Computed values

[r²SCAN] Ag1 Co1 Mo1 Si1 V1 Zn1 (P1, No. 1): calculated density = 8.44 g/cm³, E_compound − E_competing phases = 94 meV per atom, atomisation energy per atom = 4.24 eV/atom, total density of states (TDOS) at EF = 0.49 per eV per atom
[r²SCAN+rVV10] amorphous La53Al29Sr18 oxynitride with 16% N (remark: a learned potential made the glass): mass density (ρ) = 5.19 g/cm³
[r²SCAN] B6 Na1 Si1 (Cmce, No. 64): calculated density = 2.58 g/cm³, atomisation energy per atom = 5.46 eV/atom
[r²SCAN+rVV10] amorphous Sn53Si27Ga20 oxide (remark: a learned potential made the glass): mass density (ρ) = 5.12 g/cm³
[r²SCAN+U] NiFeAs4O8 (P-4b2): calculated density = 4.54 g/cm³, E_compound − E_competing phases = 1 meV per atom
[r²SCAN] Co50Ta50 glass (remark: a learned potential made the glass): mass density (ρ) = 13.9 g/cm³
[r²SCAN] Cs1 In2 Nb1 Te4 (I-42m, No. 121): calculated density = 5.047 g/cm³, average nearest-neighbor distance = 2.953 Å, lattice parameter along the a axis = 8.296 Å, lattice constant c = 9.234 Å, average bond length from In to its 4 closest atoms = 3.319 Å
[r²SCAN] Bi1 Rh1 Zr1 (F-43m, No. 216): calculated density = 10.18 g/cm³, E_compound − E_competing phases = -233 meV per atom, atomisation energy per atom = 5.29 eV/atom